First-principles data

At the r²SCAN+rVV10 level, KPPb in P63mc shows a unit cell volume of 183.5 Å³, a number of formula units Z of 2 and a volume per atom of 30.59 Å³.
At the r²SCAN level, Co2Ni5 in C2/c shows a unit cell volume of 296.0 Å³ and a number of atoms in the cell of 28.
At the GGA-PBEsol level, AlCInTe in R3m shows a unit cell volume (hexagonal axes, Z = 3) of 264.0 Å³ and a volume per atom of 22.00 Å³.
At the GFN1-xTB (tight binding) level, C8Si7Ti in P3m1 shows a unit cell volume (16 atoms) of 180.6 Å³.
At the MACE-MPA-0 (machine-learned potential) level, CdMg4S4Te in R3m shows a unit cell volume (hexagonal axes, 30 atoms) of 778.6 Å³.
According to r²SCAN, CuGaO2 in C2/m has a unit cell volume (8 atoms) of 87.79 Å³ and a volume per atom of 10.97 Å³.
According to r²SCAN, BIn2Pd6 in Fm-3m has a unit cell volume of 545.0 Å³ and a number of atoms in the cell of 36.
According to r²SCAN+rVV10, Lu2O2Po in I4/mmm has a unit cell volume (10 atoms) of 184.5 Å³.
According to HISS, tetragonal C2La has a unit cell volume of 101.8 Å³, a number of atoms in the cell of 6 and a volume per atom of 16.97 Å³.
According to GGA-PBEsol, TaNbCN in Pmm2 has a unit cell volume (4 atoms) of 43.79 Å³.
At the GGA-PBEsol level, As7BiSe12 in Pm shows a unit cell volume (Z = 1) of 485.8 Å³ and a volume per atom of 24.29 Å³.
According to HSE, Sr2ZrSnSi2O10 in P-1 has a unit cell volume (Z = 1) of 212.0 Å³.
At the HSE level, AlAs3Ga2MgS2Zn in R3m shows a unit cell volume (hexagonal axes, Z = 3) of 673.2 Å³.
According to r²SCAN+rVV10, InSbSe5Si in P-1 has a unit cell volume of 1783 Å³ and a number of atoms in the cell of 64.
At the rVV10 level, C24H20O4 in P21/c shows a unit cell volume of 868.8 Å³, a number of atoms in the cell of 96 and a volume per atom of 9.050 Å³.
At the PET-OMAD-S (machine-learned potential) level, H4Pt in I41md shows a unit cell volume of 158.1 Å³ and a number of formula units Z of 4.
At the BEEF-vdW level, HfS8SnTiZr in P2/m shows a unit cell volume (12 atoms) of 287.8 Å³.
At the GGA-PBEsol level, N8SiZr5 in F-43m shows a unit cell volume (Z = 4) of 701.8 Å³.
At the r²SCAN0 level, CuDyGe in P63mc shows a unit cell volume of 112.1 Å³, a number of formula units Z of 2 and a volume per atom of 18.69 Å³.
At the PBE0-1/3+SOC level, KNaTe in P-62m shows a unit cell volume (Z = 3) of 306.0 Å³.
According to SevenNet-l3i5 (machine-learned potential), Ta2Ni3 in P4/nmm has a unit cell volume of 136.3 Å³ and a number of atoms in the cell of 10.
According to r²SCAN, RhPd4 in R-3m has a unit cell volume (hexagonal axes, 15 atoms) of 221.7 Å³.
At the GGA-PBE level, SnGeC8 in R3m shows a unit cell volume (hexagonal axes) of 265.9 Å³, a number of formula units Z of 3 and a volume per atom of 8.865 Å³.
At the MACE-MPA-0 (machine-learned potential) level, Ge2LaRh2 in I4/mmm shows a unit cell volume (10 atoms) of 189.8 Å³ and a volume per atom of 18.98 Å³.
According to GGA-PBEsol, At2Cd in I-42d has a unit cell volume (Z = 4) of 514.8 Å³.
At the PET-OMAD-S (machine-learned potential) level, AlBiRh4Zr2 in R-3m shows a unit cell volume (hexagonal axes, Z = 3) of 401.4 Å³.
According to HSE, Al6SbAsTe4 in C2/m has a unit cell volume of 555.0 Å³ and a number of atoms in the cell of 24.
At the GGA-PBE level, CdZnSeS in Pmm2 shows a unit cell volume of 98.88 Å³, a number of atoms in the cell of 4 and a volume per atom of 24.72 Å³.
At the r²SCAN level, Mg6As in C2/m shows a unit cell volume of 3097 Å³, a number of atoms in the cell of 140 and a volume per atom of 22.12 Å³.
According to r²SCAN, Fe2PdSn in P3m1 has a unit cell volume of 251.0 Å³ and a number of atoms in the cell of 16.
At the PBE+rVV10L level, PTa in P-6m2 shows a unit cell volume of 31.65 Å³, a number of atoms in the cell of 2 and a volume per atom of 15.82 Å³.
According to r²SCAN+rVV10, BrCl4LiSn2 in C2/m has a unit cell volume (16 atoms) of 389.0 Å³.